Calculated properties

| formula | space group | case | method | remark | surface energy [J/m2] |
|---|---|---|---|---|---|
| (111) tetragonal Gd2AsO5 surface | P4/n | - | r2SCAN meta-GGA | - | 0.93 |
| (010) triclinic ordered Hf0.875Ti0.125O2 surface | P1 | - | r2SCAN+rVV10 | may be polar | 1.71 |
| (010) orthorhombic SiS2F12 surface | Pnnm | - | r2SCAN+rVV10 | - | 0.21 |
| (110) tetragonal ordered CdSn0.5Si0.5As2 surface | I-4 | - | r2SCAN+rVV10 | - | 0.73 |
| monoclinic Ni3PtSi4 (nickel platinum silicide) | P2_1/m | (011) surface, spin-unpolarized | r2SCAN meta-GGA | - | 1.75 |
| tetragonal BaAl2I8 (barium aluminum iodide) | P-4n2 | (212) surface | r2SCAN meta-GGA | perhaps lowered by a distortion | 0.09 |
| tetragonal NbRuCu intermetallic | I4mm | (110) surface, film 9.1 angstroms in thickness | HISS | doubtful: it includes the strain energy of another functional's geometry | 2.57 |
| Mg2NiAg | Fm-3m | (110) surface, 8.9 Å film | GGA-PBEsol | - | 1.11 |
| tetragonal InPb2Bi intermetallic | P4/mmm | (211) surface | r2SCAN+rVV10 | perhaps lowered by a distortion | 0.46 |
| (211) orthorhombic BaCdPo2 surface | Pnma | - | r2SCAN+rVV10 | - | 0.43 |
| SrAuCuGe2 | I-4m2 | (100) surface, 8.7 Å film | GGA-PBEsol | - | 0.97 |
| trigonal Ba2PdSn6 intermetallic | P-3m1 | (20-21) surface | r2SCAN meta-GGA | - | 0.46 |
| RuPtGa3 | I4mm | (103) surface | r2SCAN meta-GGA | - | 1.21 |
| cubic Zr3TlN (zirconium thallium nitride) | Pm-3m | (100) surface | r2SCAN meta-GGA | - | 1.40 |
| PtGa | Pnma | (011) surface | r2SCAN meta-GGA | - | 1.08 |
| K4Zn7Sn6Sb10 | R3c | (02-21) surface | r2SCAN meta-GGA | - | 0.40 |